Simulation summary

When holes in KLaPdO3 (C2/m) is calculated with HSE06 with spin–orbit coupling, the Seebeck coefficient α for a doping density of 1e+18/cm³ at 300 K is 733 uV/K, the Seebeck coefficient α for a doping density of 1e+19/cm³ at 300 K is 535 uV/K, the Seebeck coefficient α for a doping density of 1e+20/cm³ at 300 K is 339 uV/K and the Seebeck coefficient α for a doping density of 1e+21/cm³ at 300 K is 159 uV/K.
We ran DFT-PBEsol on the point defect Y_i[0] in Y8Ge3PS4 (R-3m) (32-atom cell) and found that its density of states N(E) averaged over approximately EF ± 0.4 eV is 0.296 states/eV per atom.